Calculated properties

r²SCAN predicts that InGa2N3 [Cmc2_1, no. 36] has an elastic stiffness C44 of 81.9 GPa, an elastic stiffness C55 of 78.9 GPa and an elastic stiffness C66 of 89.4 GPa.
G0W0@r2SCAN predicts that Cu3In [Pm-3m] has a hot-electron lifetime at 2 eV (G0W0) of 16.5 fs, an inelastic mean free path of electrons at 2 eV from one-shot GW of 17.7 nm, an inelastic mean free path of electrons at 5 eV from one-shot GW of 4.8 nm, a G0W0 hole lifetime at 2 eV of 26.6 fs and an inelastic scattering length of holes at 2 eV in the G0W0 approximation of 8.5 nm.
r2SCAN+rVV10 with HSE06 band edges predicts that Zr(0001) on La2O3(0001) (A-type sesquioxide structure) has a φ_Bn of 1.07 eV.
r²SCAN predicts that Sr2ScAu4Ga3 [P-4m2, no. 115] has a density of states at the Fermi energy including spin-orbit interaction of 0.46 per eV per atom.